First-principles data

r²SCAN+rVV10 gives triclinic C$_{22}$H$_{22}$MnN$_8$O$_6$S$_2$ (P-1, no. 2) a magnetisation of 0.092 T.
hybrid DFT (HSE06) gives rhombohedral K$_3$Na$_3$PbCl$_8$ (R-3m, no. 166) a calculated band gap of 4.99 eV.